Calculated properties

formula; space group; theory; remark; result
V₂Te₃; R3̄, #148; r²SCAN; not the ground state; "cell volume V (hexagonal axes) 758.9 Å³; number of atoms in the cell 30"
In₂Ca; Fd3̄m, #227; PET-OMat-S (machine-learned potential); -; unit cell volume (Z = 8) 674.0 Å³
RuZn4Cd2; I4/mmm; r²SCAN; -; cell volume V (Z = 2) 235.8 Å³
VMnCs₂Se₄; P4₂22, #93; r2SCAN+rVV10; -; "unit-cell volume (Z = 2) 510.4 Å³; volume per atom 31.90 Å³"
Mn3Ge; P63/mmc; PET-OMat-S (machine-learned potential); -; "unit cell volume 93.42 Å³; number of formula units Z 2; volume per atom 11.68 Å³"
Pd4SbTe7; P3m1; vdW-DF-cx; -; "unit cell volume 289.0 Å³; number of formula units Z 1"
MnCo2NiPt4; Fmm2; PBEsol; -; "cell volume V 421.9 Å³; number of atoms in the cell 32; volume per atom 13.19 Å³"
Hg₂Rb₂TeSe; C2/m, #12; r2SCAN+SOC; -; unit cell volume (24 atoms) 1044 Å³
AgCoGdB₂; I4̄m2, #119; PBEsol; -; "volume of the conventional unit cell 125.2 Å³; number of atoms in the cell 10"
dizirconium silicide (Zr₂Si); P4/nmm, #129; PET-MAD-S 1.6 (machine-learned potential); -; "volume of the unit cell 118.9 Å³; number of formula units Z 2"
Al₅N₂PAs₂; Imm2, #44; PBEsol; -; "conventional cell volume (Z = 2) 325.4 Å³; volume per atom 16.27 Å³"
B2 IrLu; -; vdW-DF2; -; cell volume V (2 atoms) 40.92 Å³
hafnium(IV) nitride (Hf₃N₄); Pnma, #62; r²SCAN; -; "unit cell volume 341.6 Å³; number of formula units Z 4"
zinc oxide (ZnO); F4̄3m, #216; PBEsol; -; "unit-cell volume 94.21 Å³; number of atoms in the cell 8; volume per atom 11.78 Å³"
Pb₃GeO; Pm3̄m, #221; MACE-MPA-0 (machine-learned potential); -; "cell volume V (Z = 1) 126.0 Å³; volume per atom 25.20 Å³"
B1 zirconium carbide; -; r²SCAN; -; "cell volume 104.7 Å³; number of formula units Z 4"
Sc8SnSi3N2; Amm2; PET-OMat-S (machine-learned potential); -; "volume of the unit cell 526.7 Å³; number of atoms in the cell 28; volume per atom 18.81 Å³"
Mg2CoIrSn2; P-4m2; r²SCAN; -; unit-cell volume (6 atoms) 112.8 Å³
Bi₄SSeTe₄; Cm, #8; LDA; -; "unit cell volume 608.9 Å³; number of atoms in the cell 20; volume per atom 30.44 Å³"
Al₂B₃P₄As; Cm, #8; PBEsol; doubtful: it relaxed to a cell whose proportions differ from the given one's by over 8%; volume of the unit cell (Z = 2) 301.3 Å³
HgZnSSe; P3m1, #156; MACE-MPA-0 (machine-learned potential); -; "conventional cell volume 101.4 Å³; number of atoms in the cell 4"
ReCoGe; P63/mmc; r²SCAN; -; unit-cell volume (Z = 2) 76.82 Å³
Ga₂CuPdBa; P4/nmm, #129; r²SCAN; -; unit-cell volume (Z = 2) 211.8 Å³
Ir3Rh3TiAl; Fmmm; PBEsol; -; "unit cell volume 883.6 Å³; number of formula units Z 8"
Ru₂Ge; P6₃/mmc, #194; PET-OMat-S (machine-learned potential); -; unit-cell volume (6 atoms) 85.12 Å³
thortveitite-type Ca2As2O7; C2/m; PET-OMat-S+D3(BJ) (machine-learned potential); -; "cell volume 322.5 Å³; number of atoms in the cell 22; volume per atom 14.66 Å³"
FeRhGe; P-62m; SevenNet-l3i5 (machine-learned potential); -; "unit cell volume 130.1 Å³; number of formula units Z 3"
KCs₃Br₄; Pm3̄m, #221; PBEsol; -; "cell volume 355.6 Å³; number of atoms in the cell 8"
TiHfS₆; P1̄, #2; rev-vdW-DF2; -; "unit cell volume 310.7 Å³; number of formula units Z 2"
Hg4ZnTe5; R-3m; PET-OMat-S (machine-learned potential); -; "cell volume V (hexagonal axes, 30 atoms) 845.6 Å³; volume per atom 28.19 Å³"
ZnFe₂LiAs₂; Pmma, #51; PET-OMat-S (machine-learned potential); -; "unit cell volume 173.2 Å³; number of formula units Z 2"
ZnSbCoO₄; P4₃22, #95; PBE+U; -; unit cell volume (28 atoms) 352.2 Å³